Simulation summary

compound, symmetry, method, result
ScIrPtZn, F-43m, r²SCAN, unscreened plasma energy of free electrons 3.82 eV; lowest plasmon 13.00 eV; plasmonic quality −ε1/ε2 at 633 nm 0.44; sunlight absorbed by an opaque piece 37 %; daylight through a 10 nm film 31 %; mean interband ε2 from 800 to 2500 nm 57
La2Pt4Ga3Ge, P-4m2, r²SCAN, unscreened plasma energy of free electrons 4.25 eV; least unscreened plasma energy over polarisations 2.57 eV; lowest plasmon 13.21 eV; plasmonic quality −ε1/ε2 at 633 nm 0.48; sunlight absorbed by an opaque piece 38 %; daylight through a 10 nm film 36 %
Pt₉Sn₂Bi, P4/mmm, r²SCAN, unscreened plasma energy of free electrons 2.57 eV; least unscreened plasma energy over polarisations 2.07 eV; lowest plasmon 21.82 eV; sunlight absorbed by an opaque piece 44 %; daylight through a 10 nm film 11 %; width of hyperbolic range 0.00 eV
Ca₂Au₃Si, Cm, r²SCAN, unscreened plasma energy of free electrons 3.58 eV; least unscreened plasma energy over polarisations 3.12 eV; lowest plasmon 11.40 eV; sunlight absorbed by an opaque piece 44 %; daylight through a 10 nm film 26 %; width of hyperbolic range 0.00 eV
Zr₂FeCu, P4/mmm, r²SCAN, unscreened plasma energy of free electrons 4.07 eV; least unscreened plasma energy over polarisations 3.16 eV; lowest plasmon 14.52 eV; sunlight absorbed by an opaque piece 42 %; daylight through a 10 nm film 28 %; width of hyperbolic range 0.00 eV
ScTi2B6, P6/mmm, r²SCAN, unscreened plasma energy of free electrons 5.01 eV; least unscreened plasma energy over polarisations 4.73 eV; lowest plasmon 21.89 eV; sunlight absorbed by an opaque piece 48 %; daylight through a 10 nm film 22 %; width of hyperbolic range 0.00 eV
PtRh₂Te₆, P-31m, r²SCAN+rVV10, unscreened plasma energy of free electrons 4.72 eV; least unscreened plasma energy over polarisations 3.90 eV; lowest plasmon 18.99 eV; plasmonic quality −ε1/ε2 at 633 nm 0.01; sunlight absorbed by an opaque piece 42 %; daylight through a 10 nm film 21 %
Ta2GeC, R3m, r²SCAN, unscreened plasma energy of free electrons 4.71 eV; least unscreened plasma energy over polarisations 4.41 eV; lowest plasmon 21.48 eV; plasmonic quality −ε1/ε2 at 633 nm 0.03; sunlight absorbed by an opaque piece 43 %; daylight through a 10 nm film 25 %
Sr₂Pd₉Al₁₆, Immm, r²SCAN, unscreened plasma energy of free electrons 4.37 eV; least unscreened plasma energy over polarisations 2.46 eV; lowest plasmon 15.59 eV; plasmonic quality −ε1/ε2 at 633 nm 0.70; sunlight absorbed by an opaque piece 35 %; daylight through a 10 nm film 35 %
LaZn11Al, C2/m, r²SCAN, unscreened plasma energy of free electrons 5.53 eV; least unscreened plasma energy over polarisations 4.92 eV; lowest plasmon 12.43 eV; plasmonic quality −ε1/ε2 at 633 nm 0.33; sunlight absorbed by an opaque piece 30 %; daylight through a 10 nm film 9 %
ordered RhIn₀.₈Ga₀.₂, P4/mmm, r²SCAN, unscreened plasma energy of free electrons 4.83 eV; least unscreened plasma energy over polarisations 4.74 eV; lowest plasmon 13.41 eV; sunlight absorbed by an opaque piece 45 %; daylight through a 10 nm film 31 %; width of hyperbolic range 0.00 eV
La₈PdAu₂, C2/m, r²SCAN, unscreened plasma energy of free electrons 2.40 eV; least unscreened plasma energy over polarisations 2.14 eV; lowest plasmon 10.80 eV; plasmonic quality −ε1/ε2 at 633 nm 0.54; sunlight absorbed by an opaque piece 34 %; daylight through a 10 nm film 24 %
NbNiRu₂, P4/mmm, r²SCAN, unscreened plasma energy of free electrons 6.18 eV; least unscreened plasma energy over polarisations 5.78 eV; lowest plasmon 10.05 eV; sunlight absorbed by an opaque piece 33 %; daylight through a 10 nm film 8 %; width of hyperbolic range 0.00 eV
MoAl, P4/nmm, r²SCAN, unscreened plasma energy of free electrons 4.59 eV; least unscreened plasma energy over polarisations 3.38 eV; lowest plasmon 19.21 eV; sunlight absorbed by an opaque piece 50 %; daylight through a 10 nm film 22 %; width of hyperbolic range 0.04 eV
HfNb₅C₄, C2/m, r²SCAN, unscreened plasma energy of free electrons 3.05 eV; least unscreened plasma energy over polarisations 2.27 eV; lowest plasmon 22.37 eV; sunlight absorbed by an opaque piece 46 %; daylight through a 10 nm film 24 %; width of hyperbolic range 0.00 eV
SrZrBi₂, R-3m, r²SCAN+rVV10, unscreened plasma energy of free electrons 2.37 eV; least unscreened plasma energy over polarisations 1.93 eV; lowest plasmon 11.88 eV; sunlight absorbed by an opaque piece 56 %; daylight through a 10 nm film 43 %; width of hyperbolic range 0.00 eV